rhombohedral AsGa5N2Sb2 (R3m)
functional: HSE06 hybrid DFT
unit-cell volume (hexagonal axes, Z = 3): 604.4 Å³

tetragonal CaHf2O6Sr (P4_2/nmc)
functional: r2SCAN+rVV10
unit-cell volume: 524.4 Å³
number of formula units Z: 4

B1 AgF
functional: PBE+D3
unit cell volume (8 atoms): 125.4 Å³
volume per atom: 15.68 Å³

cubic AgIrO3 (F-43m)
functional: r2SCAN meta-GGA
conventional cell volume (80 atoms): 1021 Å³

orthorhombic ordered Hf0.5Ti0.5NbSi2 (Pmmm)
functional: HSE06 hybrid DFT
unit-cell volume (8 atoms): 126.2 Å³

monoclinic Br6CeSb (C2/m)
functional: r2SCAN+rVV10
cell volume V: 556.0 Å³
number of atoms in the cell: 16
volume per atom: 34.75 Å³

Fe2CoPtNi8 (Amm2)
functional: DFT (PBEsol)
unit-cell volume (Z = 2): 263.1 Å³

MoSi2-type PdZr2 (I4/mmm)
functional: DFT (PBE)
unit-cell volume: 121.2 Å³
number of formula units Z: 2